{"compound": "hexagonal Ra2CePtO6", "space_group": "P63/mmc", "system": "(10-10) face", "method": "r2SCAN+U", "CO adsorption energy at a metal or metalloid cation site [eV]": -1.55}